r²SCAN+rVV10 shifted to the HSE06 gap run on C12H11Br2HgN3O2 [P-1] finished: n(0) = 1.89, ion-clamped dielectric constant = 3.56, real part of the complex refractive index at 589 nm = 1.98, Δn (long-wavelength limit) = 0.315, Δn(589 nm) = 0.392, Abbe coefficient = 9.9
HSE run on Mn1 Ni4 Pt1 [Cmmm] finished: frequency of the lowest Γ-point optical mode (negative values denote imaginary frequencies) = 59.13 cm⁻¹
r²SCAN run on Ir1 K2 Na2 O4 [P21/c] finished: single-crystal elastic constant C11 = 73.5 GPa, single-crystal elastic constant C12 = 33.6 GPa, single-crystal elastic constant C13 = 43.8 GPa, single-crystal elastic constant C22 = 77.1 GPa, single-crystal elastic constant C23 = 41.8 GPa, single-crystal elastic constant C33 = 72.2 GPa
HSE12s+SOC run on Cd1 Pb4 S2 Se3 [R-3m] finished: calculated Eg = 0.41 eV
r²SCAN+rVV10 with HSE06 band edges run on C15H15NSe2 [P-1], P on N's site, in equilibrium with the phases into which the crystal would decompose finished: defect formation energy E^f for a mid-gap Fermi level = 2.42 eV
MACE-MPA-0 (machine-learned potential) run on Co1 Fe2 Ni4 [I4/mmm] finished: c44 = 118.8 GPa, Poisson's ratio (Hill) = 0.325, vL (polycrystal) = 5.665 km/s, aggregate shear-wave velocity VS = 2.882 km/s, elastic-constant Debye temperature TD = 428.9 K
r²SCAN run on KNa2POS3 [Cm] finished: frequency of the lowest Γ-point optical mode (negative values denote imaginary frequencies) = 80.02 cm⁻¹, one-third of the trace of the high-frequency dielectric tensor = 3.207, static refractive index n(0) averaged over directions = 1.791
r²SCAN run on MgCd2RuO6 [P21/c] finished: Vzz(Mg) = 0.29 ×10²¹ V/m², asymmetry parameter η of the Mg EFG tensor = 0.55, magnitude of the Mg quadrupole coupling constant = 1.38 MHz, highest Mg NQR frequency = 0.393 MHz, Vzz(Cd) = -6.24 ×10²¹ V/m², asymmetry parameter η of the Cd EFG tensor = 0.21
r²SCAN run on ZrCuSiAs-type LaMnAsO, at 300 K finished: median velocity of phonons carrying heat along the worst-conducting direction = 1.9 km/s, median phonon scattering time for heat-carrying modes in the direction of poorest heat conduction = 62 ps
HSE06 + spin-orbit coupling run on Ag2 Ga2 S3 Te1 [C2], conduction electrons finished: thermopower S with 1e+18 carriers/cm³ at 300 K = -268 μV K⁻¹, thermopower S with 1e+19 carriers/cm³ at 300 K = -103 μV K⁻¹, thermopower S with 1e+20 carriers/cm³ at 300 K = -27 μV K⁻¹
r²SCAN run on Cu9 Gd1 In2 [P4/mbm] finished: maximum local magnetic moment = 7.11 μB, volume magnetization μ0M = 0.50 T, unsigned degree of spin polarisation at EF = 3 %, energy advantage of parallel spin alignment over the best alternative arrangement = 4 meV per magnetic atom
r²SCAN run on Al2 N4 Sr3 [C2/c] finished: hole effective mass at 4 degrees from the direction perpendicular to the ab plane = 0.80 m0, effective hole mass parallel to b = 2.1 m0, valence-band hole effective mass at an angle of 4° to a = 7.2 m0